DFT results

Task: estimate the hybrid DFT (HSE06) result for BiMn7O12 (space group Cm).
Answer: electron effective mass along the lightest direction 0.52 m_0, maximum electron effective mass m*_e,max over all directions 1.8 m_0, n-type DOS effective mass 0.61 m_0, effective density of states in the conduction band at 300 K 1.2e+19 per cm³, effective mass (holes) 2.0 m_0 and effective mass of holes m_h along the lowest-mass direction 1.2 m_0

Task: estimate the HSE06 with spin–orbit coupling result for rhombohedral BiSb3Te6 (space group R-3m, no. 166).
Answer: electron effective mass along the lightest direction 0.095 m_0, maximum electron effective mass m*_e,max over all directions 0.97 m_0, n-type DOS effective mass 0.25 m_0, effective density of states in the conduction band at 300 K 3.1e+18 per cm³, effective mass (holes) 0.16 m_0 and effective mass of holes m_h along the lowest-mass direction 0.12 m_0